r2SCAN predicts that ThRh3Au2 in Cmmm has a total magnetic moment of 0.00 μB per formula unit.

r2SCAN gives SnIrSe in Pbca a total magnetic moment of 0.00 μB per formula unit.

r2SCAN gives CdFeBO4 in No. 62 a total magnetic moment of 0.00 μB per formula unit.

r2SCAN+rVV10 gives YInS2 in No. 166 a total magnetic moment of 0.00 μB per formula unit.

r2SCAN predicts that Al3BC3 in P63cm has a total magnetic moment of 0.00 μB per formula unit.

LDA gives W3VS8 in No. 187 a total magnetic moment of 0.00 μB per formula unit.

r2SCAN+rVV10 predicts that KPb2BiTe in No. 160 has a total magnetic moment of 0.00 μB per formula unit.

r2SCAN+rVV10 gives chromium thiobromide in No. 59 (remark: the magnetic order is undecided) a total magnetic moment of 3.0 μB per formula unit.

HSE06+D3 predicts that InMoO4(OH) in No. 2 has a total magnetic moment of 0.00 μB per formula unit.

PBEsol predicts that Co6TiSiGe5 in No. 183 has a total magnetic moment of 0.30 μB per formula unit.

r2SCAN+rVV10 predicts that RbNi6In3Sb2 in No. 164 has a total magnetic moment of 0.00 μB per formula unit.

r2SCAN predicts that Rh3Ni5 in I-4m2 has a total magnetic moment of 7.18 μB per formula unit.

r2SCAN gives Ni2MnRhO6 in No. 146 a total magnetic moment of 0.00 μB per formula unit.

r2SCAN predicts that SrMg4Zn in No. 51 has a total magnetic moment of 0.00 μB per formula unit.

r2SCAN+U predicts that Ca2Tm2Cu5O10 in P21/c (remark: 4f moments left out) has a total magnetic moment of 0.00 μB per formula unit.

r2SCAN+rVV10 gives RbSnIO6 in P6322 a total magnetic moment of 0.00 μB per formula unit.

r2SCAN predicts that AgScPaS4 in Imma has a total magnetic moment of 0.00 μB per formula unit.

r2SCAN+rVV10 predicts that ScIr3B4 in P63/m has a total magnetic moment of 0.00 μB per formula unit.

r2SCAN gives tricopper silicide in No. 59 a total magnetic moment of 0.00 μB per formula unit.

r2SCAN+rVV10 gives Bi7InS12 in No. 6 a total magnetic moment of 0.00 μB per formula unit.

HSE06 gives Ca4ZnAl2Si3Te2 in No. 160 a total magnetic moment of 0.00 μB per formula unit.

r2SCAN+U predicts that AgBiCo2F8 in No. 65 has a total magnetic moment of 0.00 μB per formula unit.

r2SCAN+U gives GeV2MoO10 in No. 2 a total magnetic moment of 0.00 μB per formula unit.

r2SCAN predicts that LuCu5S4 in No. 15 has a total magnetic moment of 0.00 μB per formula unit.